Simulation summary

With DFT (r2SCAN), we obtain for scheelite LuLF a direction-averaged CLTE at 300 K (full QHA with r2SCAN) of 12.9 10⁻⁶/K, a fraction of the positive contribution to thermal expansion canceled by modes with negative Grüneisen parameters at 300 K (r2SCAN) of 4 %, a lowest principal thermal expansivity at 300 K from r²SCAN of 10.8 10⁻⁶/K and a largest principal value of the r²SCAN thermal expansion tensor at 300 K of 12.9 10⁻⁶/K. Experimentally, it has a linear thermal expansion coefficient of 10.8 10⁻⁶/K (along c, 300 K).

With DFT (r2SCAN), we obtain for MgNbIrZn (space group F-43m, no. 216) a direction-averaged CLTE at 300 K (full QHA with r2SCAN) of 9.8 10⁻⁶/K and a fraction of the positive contribution to thermal expansion canceled by modes with negative Grüneisen parameters at 300 K (r2SCAN) of 0.00 %.

With DFT (r2SCAN), we obtain for GdNiAl$_2$ (space group Cmcm, no. 63) a direction-averaged CLTE at 300 K (full QHA with r2SCAN) of 9.9 10⁻⁶/K, a lowest principal thermal expansivity at 300 K from r²SCAN of 4.4 10⁻⁶/K and a largest principal value of the r²SCAN thermal expansion tensor at 300 K of 12.3 10⁻⁶/K.

Calculations on Zn$_3$GeP$_2$Se$_2$ (space group P-4m2, no. 115) with r²SCAN+rVV10 yield a direction-averaged CLTE at 300 K (full QHA with r2SCAN) of 6.7 10⁻⁶/K, a fraction of the positive contribution to thermal expansion canceled by modes with negative Grüneisen parameters at 300 K (r2SCAN) of 14 %, a lowest principal thermal expansivity at 300 K from r²SCAN of 6.0 10⁻⁶/K and a largest principal value of the r²SCAN thermal expansion tensor at 300 K of 7.5 10⁻⁶/K.